{"formula": "IrBaO₃", "sg": "Pm3̄m", "xc": "DFT (PBEsol)", "volume of the conventional unit cell (5 atoms) [Å³]": 64.00, "volume per atom [Å³]": 12.80}
{"formula": "CsFeS2", "sg": "Immm", "xc": "DFT (PBE)", "unit cell volume [Å³]": 476.3, "number of atoms in the cell": 16, "volume per atom [Å³]": 29.77}
{"formula": "YAlN2", "sg": "P4/mmm", "xc": "r2SCAN meta-GGA", "volume of the conventional unit cell (Z = 1) [Å³]": 48.33}
{"formula": "Tl₂AsOF₅", "sg": "I4mm", "xc": "r2SCAN+rVV10", "unit cell volume (18 atoms) [Å³]": 300.8, "volume per atom [Å³]": 16.71}
{"formula": "Zn₂La₃", "sg": "Immm", "xc": "DFT (PBEsol)", "unit cell volume [Å³]": 268.2, "number of atoms in the cell": 10}
{"formula": "Ga₄BaO₇", "sg": "Pmn2₁", "xc": "HSE06 hybrid DFT", "unit cell volume [Å³]": 355.2, "number of atoms in the cell": 24, "volume per atom [Å³]": 14.80}
{"formula": "ErCs₃Te₃", "sg": "C2/m", "xc": "r2SCAN meta-GGA", "cell volume V [Å³]": 1501, "number of formula units Z": 4}
{"formula": "NbMo2Se2Te4", "sg": "P3m1", "xc": "rev-vdW-DF2", "unit cell volume [Å³]": 231.6, "number of atoms in the cell": 9, "volume per atom [Å³]": 25.73}
{"formula": "NpCl₄F", "sg": "I4/m", "xc": "r2SCAN+rVV10", "unit cell volume [Å³]": 325.0, "number of atoms in the cell": 12}
{"formula": "V₂Al₂BaO₈", "sg": "P3̄", "xc": "SevenNet-l3i5 (machine-learned potential)", "unit cell volume [Å³]": 217.3, "number of atoms in the cell": 13}
{"formula": "NaKSbH", "sg": "P3m1", "xc": "DFT (PBEsol)", "unit cell volume [Å³]": 112.3, "number of atoms in the cell": 4}
{"formula": "Y₂Ca₂O₅", "sg": "C2/m", "xc": "r2SCAN meta-GGA", "volume of the unit cell (Z = 4) [Å³]": 554.0}
{"formula": "Kr", "sg": "Im3̄m", "xc": "vdW-DF3-opt1", "volume of the unit cell (2 atoms) [Å³]": 86.07}
{"formula": "PbGe₄S₅", "sg": "I4/mmm", "xc": "PET-OMat-S (machine-learned potential)", "unit-cell volume (Z = 2) [Å³]": 446.3, "volume per atom [Å³]": 22.32}
{"formula": "Cd₃Zn₃S₂SeTe₃", "sg": "Cm", "xc": "OFR2", "cell volume (Z = 2) [Å³]": 641.7, "volume per atom [Å³]": 26.74}
{"formula": "LaSbO4", "sg": "I41/a", "xc": "DFT (PBEsol)", "cell volume [Å³]": 339.5, "number of formula units Z": 4, "volume per atom [Å³]": 14.15}
{"formula": "BiP", "sg": "R3m", "xc": "r2SCAN meta-GGA", "cell volume V (hexagonal axes, Z = 3) [Å³]": 156.2}
{"formula": "ZrSiO₄", "sg": "P4/nbm", "xc": "r2SCAN meta-GGA", "unit cell volume (Z = 2) [Å³]": 117.0}
{"formula": "In3Sn", "sg": "Cmmm", "xc": "DFT (PBE)", "unit cell volume [Å³]": 221.1, "number of formula units Z": 2}
{"formula": "Cr₂Ta₄C₃", "sg": "P3m1", "xc": "HISS+SOC", "unit cell volume [Å³]": 109.7, "number of formula units Z": 1}
{"formula": "SnSi₄", "sg": "Imma", "xc": "DFT (PBE)", "conventional cell volume [Å³]": 462.9, "number of formula units Z": 4}
{"formula": "Ni₂Pt₂CoSi₄", "sg": "P3m1", "xc": "DFT (PBEsol)", "unit cell volume [Å³]": 123.6, "number of formula units Z": 1, "volume per atom [Å³]": 13.74}
{"formula": "CdZn3Hg2S5Se", "sg": "Cm", "xc": "PET-MAD-S 1.6+D3(BJ) (machine-learned potential)", "cell volume [Å³]": 543.1, "number of formula units Z": 2}
{"formula": "Zr₂HfBa₃O₉", "sg": "P4/mmm", "xc": "SevenNet-l3i5 (machine-learned potential)", "unit cell volume [Å³]": 228.4, "number of formula units Z": 1}